First-principles data

Crystal, Space group, Functional, Result
MoBa3O6, C2/m, DFT-r2SCAN, elastic constant C46 -12.1 GPa
WLa2SrO7, P2_1/c, DFT-r2SCAN, elastic constant C11 159 GPa; elastic constant C12 77.0 GPa; elastic constant C13 84.2 GPa; elastic constant C22 154 GPa; elastic constant C23 67.6 GPa; elastic constant C33 187 GPa
orthorhombic-I ZrO2, -, DFT-r2SCAN, elastic constant C44 127 GPa; elastic constant C55 99.0 GPa; elastic constant C66 93.4 GPa
NbMoSi4, P2, DFT-r2SCAN, elastic constant C46 1.0 GPa
Ag2BaSiSe2S2, C2, r2SCAN+rVV10, elastic constant C46 -4.8 GPa
HfYLa2N4, P2/m, DFT-r2SCAN, elastic constant C46 5.2 GPa
CrTa2B6, P6/mmm, DFT-r2SCAN, elastic constant C11 640 GPa; elastic constant C12 110 GPa; elastic constant C13 158 GPa; elastic constant C33 381 GPa; elastic constant C44 203 GPa
Nb3ScBi6O18, P1, DFT-r2SCAN, elastic constant C45 0.8 GPa; elastic constant C46 -1.6 GPa; elastic constant C56 -1.8 GPa
Zn2Mg4Ba, Cmmm, DFT-r2SCAN, elastic constant C11 46.0 GPa; elastic constant C12 33.9 GPa; elastic constant C13 30.6 GPa; elastic constant C22 41.0 GPa; elastic constant C23 33.9 GPa; elastic constant C33 48.1 GPa
Pt2VGe, Pmma, DFT-r2SCAN, elastic constant C44 57.2 GPa; elastic constant C55 88.9 GPa; elastic constant C66 66.5 GPa
Ir3RuLa2Sb4, P-4m2, DFT-r2SCAN, elastic constant C11 198 GPa; elastic constant C12 105 GPa; elastic constant C13 114 GPa; elastic constant C33 213 GPa; elastic constant C44 52.8 GPa; elastic constant C66 57.4 GPa
SrB2O4, P21/c, DFT-r2SCAN, elastic constant C44 93.8 GPa; elastic constant C55 64.5 GPa; elastic constant C66 76.0 GPa; elastic constant C15 -13.9 GPa; elastic constant C25 -9.2 GPa; elastic constant C35 -42.9 GPa
MoNb3, Fm-3m, DFT-r2SCAN, elastic constant C11 293 GPa; elastic constant C12 149 GPa; elastic constant C44 13.2 GPa
huntite-type YCr3B4O12, -, r2SCAN+U, elastic constant C11 382 GPa; elastic constant C12 177 GPa; elastic constant C13 117 GPa; elastic constant C33 233 GPa; elastic constant C44 67.5 GPa; elastic constant C14 42.7 GPa
SnRh3Hf2, P-3m1, DFT-r2SCAN, elastic constant C11 268 GPa; elastic constant C12 165 GPa; elastic constant C13 134 GPa; elastic constant C33 229 GPa; elastic constant C44 9.5 GPa; elastic constant C14 -4.3 GPa
VO5Se, C2/c, DFT-r2SCAN, elastic constant C44 55.4 GPa; elastic constant C55 104 GPa; elastic constant C66 43.3 GPa; elastic constant C15 29.7 GPa; elastic constant C25 -6.1 GPa; elastic constant C35 -59.5 GPa
GaCoLa2, P2_1/m, DFT-r2SCAN, elastic constant C11 61.4 GPa; elastic constant C12 30.9 GPa; elastic constant C13 34.9 GPa; elastic constant C22 62.0 GPa; elastic constant C23 34.0 GPa; elastic constant C33 81.6 GPa
AlZnLa, Pnma, DFT-r2SCAN, elastic constant C44 55.6 GPa; elastic constant C55 43.5 GPa; elastic constant C66 50.6 GPa
PdCaF4, I4/mcm, DFT-r2SCAN, elastic constant C11 110 GPa; elastic constant C12 67.9 GPa; elastic constant C13 67.5 GPa; elastic constant C33 157 GPa; elastic constant C44 40.7 GPa; elastic constant C66 40.9 GPa
FeMgSiO4 olivine, -, r2SCAN+U, elastic constant C11 198 GPa; elastic constant C12 82.5 GPa; elastic constant C13 85.9 GPa; elastic constant C22 223 GPa; elastic constant C23 85.7 GPa; elastic constant C33 307 GPa
Ta6C5, P3_112, DFT-r2SCAN, elastic constant C11 512 GPa; elastic constant C12 151 GPa; elastic constant C13 178 GPa; elastic constant C33 508 GPa; elastic constant C44 209 GPa; elastic constant C15 31.2 GPa
C24H26N4O6S2, P-1, r2SCAN+rVV10, elastic constant C24 -6.7 GPa; elastic constant C25 -4.3 GPa; elastic constant C26 3.0 GPa; elastic constant C34 -0.7 GPa; elastic constant C35 -0.2 GPa; elastic constant C36 3.0 GPa
PdTa2Se4S2, C2/m, r2SCAN+rVV10, elastic constant C11 42.2 GPa; elastic constant C12 11.4 GPa; elastic constant C13 21.5 GPa; elastic constant C22 171 GPa; elastic constant C23 28.0 GPa; elastic constant C33 155 GPa
PdF2, Pbca, DFT-r2SCAN, elastic constant C11 53.8 GPa; elastic constant C12 34.4 GPa; elastic constant C13 26.6 GPa; elastic constant C22 102 GPa; elastic constant C23 21.0 GPa; elastic constant C33 29.4 GPa